Computed values

HSE06 run on DyNiBi (F-43m), electrons finished: Seebeck coefficient at 300 K (doping 1e+18 per cm³) = -557 μV/K, Seebeck coefficient at 300 K (doping 1e+19 per cm³) = -375 μV/K, Seebeck coefficient at 300 K (doping 1e+20 per cm³) = -182 μV/K, Seebeck coefficient at 300 K (doping 1e+21 per cm³) = -44 μV/K
r2SCAN+rVV10 with HSE06 band edges run on 1L-phosphorene/1L-MgAl2S4 (remark: this method failed a lab check: barrier for holes) finished: hole barrier from the lower sheet into the upper = -0.558 eV
AM05 run on TaRh3Co3Al (Amm2), +2.25% [001]/[010] shear strain finished: density of states within about 0.2 eV of the Fermi level = 0.999 states/eV per atom
Meep, on r2SCAN run on W4Re3CN2 (P-6m2) finished: wire-grid extinction ratio at 365 nm = 64.5 dB, wire-grid transmittance at 365 nm = 58 %